| compound | symmetry | case | theory | surface ionization energy [eV] |
|---|---|---|---|---|
| triclinic C<sub>28</sub>H<sub>28</sub>CuN<sub>14</sub> | P-1 | (111)-oriented surface, outermost layer H, subsurface N (out of C<sub>2</sub>HN<sub>2</sub>), C, H (out of CH), C, HN<sub>2</sub>, C (out of CH), CHN, H, H, H, C<sub>2</sub>HN (out of C<sub>2</sub>HN<sub>2</sub>), CH, CH<sub>3</sub> and C<sub>2</sub>H<sub>2</sub>, from the bulk band edges | r2SCAN+rVV10 | 5.5 |